## MnTiW (I4mm, No. 107)
r2SCAN results
shear modulus: 119 GPa
Young's modulus: 304 GPa
Poisson ratio: 0.28
density: 11.3 g/cm³
hydrostatic bulk modulus: 231 GPa
universal anisotropy index: 0.12

## ordered MgLaAgSi1.5Ge0.5 (C2, No. 5)
PBEsol results
formation energy: -0.53 eV/atom

## Mg2GaCrN4 (Pmn21)
r2SCAN + SOC results
orbital moments (spins along b, Cr): -0.008 μB
orbital moments (spins along c, Cr): -0.013 μB

## As2MgO8Zn2 (P2_1/c, No. 14), Mo_As defect
r2SCAN with HSE06 band edges results
emission width at 300 K (hole capture at charge 0): 0.80 eV